{"compound": "orthorhombic GdCrO3", "system": "155Gd Mössbauer spectrum", "method": "r²SCAN", "δ(Gd) relative to the SmPd3 source [mm/s]": 0.55, "nuclear quadrupole coupling constant of gadolinium [mm/s]": -6.02, "main component V_zz of the EFG tensor at Gd [×10²¹ V/m²]": -13.7, "gadolinium electric field gradient (EFG) asymmetry parameter": 0.01}